Computed values

rhombohedral PdO$_{2}$ (R$\bar{3}$m, rhombohedral) (for T = 600 K) was studied in r2SCAN+rVV10, where its third-order anharmonic force in classically sampled thermal configurations as a percent of the harmonic force equals 16, its percentage of the inverse lifetime of heat-carrying phonons due to four-phonon collisions equals 9 and its wave-like tunneling share of κ$_{L}$ in percent equals 0.00.

Ba4CaS5 (R-3m) was studied in MACE-MPA-0 (machine-learned potential), where its lowest zone-centre optic mode frequency (negative when imaginary) equals 44.24 1/cm.